Computed values

crystal  space group  method  result
GeSi15C16  Pmm2  r2SCAN+rVV10  unit cell volume 332.8 Å³; number of atoms in the cell 32
AgGaSSe  R3m  r2SCAN+D4  conventional cell volume (hexagonal axes, Z = 6) 569.1 Å³
I₂Br  C2, no. 5  MACE-MPA-0+D3(BJ) (machine-learned potential)  volume of the unit cell (12 atoms) 494.0 Å³
Sc₂SeTe₂  R3̄m, no. 166  PBE+D3(BJ)  unit cell volume (hexagonal axes, 15 atoms) 388.7 Å³; volume per atom 25.91 Å³
Al₂Pd₇Ba₃  R3̄m, no. 166  r2SCAN  volume of the unit cell (hexagonal axes) 744.1 Å³; number of atoms in the cell 36
In₂PtLu₆  P6̄2m, no. 189  PET-OMat-S (machine-learned potential)  cell volume V (9 atoms) 235.3 Å³
ZnMg₄O₅  I4/mmm, no. 139  rigid-ion Morse (force field)  conventional cell volume 188.7 Å³; number of formula units Z 2; volume per atom 9.434 Å³
SnCdS₂  P6̄m2, no. 187  WC  unit cell volume 103.9 Å³; number of atoms in the cell 4
ZnGeSb  P3̄m1, no. 164  PET-MAD-S 1.6 (machine-learned potential)  unit cell volume (6 atoms) 160.9 Å³
RuO(OH)  P21/c  r2SCAN  unit-cell volume 131.8 Å³; number of atoms in the cell 16
GaPdTi₆N₂  Amm2, no. 38  r2SCAN  volume of the conventional unit cell (20 atoms) 272.2 Å³
Ag₄CaBaGe₂S₈  P222, no. 16  PBEsol  unit cell volume (16 atoms) 349.9 Å³
BiMg₇  P3̄m1, no. 164  r2SCAN  unit cell volume 193.3 Å³; number of atoms in the cell 8
Ba3Al2Bi4  C2/c  HSE06  unit cell volume 1380 Å³; number of atoms in the cell 36
C14 zirconium dialuminide  P6₃/mmc, no. 194  HSE06  unit cell volume (12 atoms) 210.2 Å³
ZrCrAgS₄  P2, no. 3  r2SCAN  volume of the unit cell 288.7 Å³; number of formula units Z 2; volume per atom 20.62 Å³
TiGa2Ge  I-4m2  r2SCAN  unit cell volume (Z = 2) 124.6 Å³; volume per atom 15.58 Å³
PdK₂S₂  Pbam, no. 55  r2SCAN  cell volume V 244.4 Å³; number of formula units Z 2; volume per atom 24.44 Å³
CuBa₂O₃  Immm, no. 71  PBEsol  unit cell volume (12 atoms) 200.9 Å³
CuSr₂O₂BrI  I4mm, no. 107  PBEsol  conventional cell volume 297.1 Å³; number of atoms in the cell 14
Cr₂RbOS₂  Pmma, no. 51  r2SCAN  unit cell volume 225.4 Å³; number of atoms in the cell 12
LaLuO3  Imma  r2SCAN-L  cell volume V (20 atoms) 296.5 Å³; volume per atom 14.83 Å³
Cu₄GeO₆  C222, no. 21  r2SCAN+U+rVV10  unit cell volume (22 atoms) 245.3 Å³; volume per atom 11.15 Å³
HfTaC2  P4/mmm  rev-vdW-DF2  cell volume (Z = 1) 46.27 Å³; volume per atom 11.57 Å³
barium monosilicide  Cmcm, no. 63  PBEsol  conventional cell volume 243.7 Å³; number of atoms in the cell 8; volume per atom 30.46 Å³
CoMnVB₂  Imm2, no. 44  r2SCAN  unit cell volume 90.70 Å³; number of atoms in the cell 10
Au₃Ag  P3̄m1, no. 164  PET-OMat-S (machine-learned potential)  conventional cell volume 71.59 Å³; number of formula units Z 1
BiMgLi₂  F4̄3m, no. 216  r2SCAN  cell volume (16 atoms) 356.5 Å³
Pb₂W  P6₂22, no. 180  PBE  unit cell volume (9 atoms) 204.9 Å³
Mg₅S₃SeTe  R3m, no. 160  PBE  unit cell volume (hexagonal axes) 793.5 Å³; number of formula units Z 3
Al₃CuLa  I4mm, no. 107  SevenNet-0 (machine-learned potential)  volume of the unit cell 198.0 Å³; number of formula units Z 2
Hg₂MgTe₂S  Cmc2₁, no. 36  r2SCAN+rVV10  unit-cell volume 731.0 Å³; number of atoms in the cell 24